Simulation summary

monoclinic Mg₂ZnN₂ (C2/m), temperature: 600 K; r²SCAN; median free path (heat carriers) 31 nm; median speed (heat carriers) 3.8 km/s; median lifetime (heat carriers) 7.4 ps
orthorhombic TlP₅ (Pmc2₁), temperature: 300 K; r²SCAN; median free path (heat carriers) 4.1 nm; median speed (heat carriers) 1.8 km/s; median lifetime (heat carriers) 2.2 ps
cubic Zr₃N₄ (Fd3̄m), temperature: 600 K; r²SCAN; median free path (heat carriers) 28 nm; median speed (heat carriers) 3.9 km/s; median lifetime (heat carriers) 8.2 ps
monazite PrPO₄, temperature: 600 K; r²SCAN; median free path (heat carriers) 9.8 nm; median speed (heat carriers) 2.8 km/s; median lifetime (heat carriers) 3.0 ps
YAg3P2S8 (C2/c), at 300 K; r²SCAN; median free path (heat carriers) 18 nm; median speed (heat carriers) 1.7 km/s; median lifetime (heat carriers) 8.2 ps
tetragonal RbCaAs (P4/nmm), temperature: 300 K; r2SCAN+rVV10; median free path (heat carriers) 5.6 nm; median speed (heat carriers) 1.8 km/s; median lifetime (heat carriers) 3.7 ps
trigonal SrPdWO₆ (P312), temperature: 300 K; r²SCAN; median free path (heat carriers) 21 nm; median speed (heat carriers) 2.4 km/s; median lifetime (heat carriers) 8.4 ps
monoclinic Ba₂SrCaTe₄ (P2/m), temperature: 300 K; r2SCAN+rVV10; median free path (heat carriers) 29 nm; median speed (heat carriers) 1.6 km/s; median lifetime (heat carriers) 16 ps